w-BN was studied in AM05, where its volume of the unit cell (4 atoms) equals 23.71 Å³.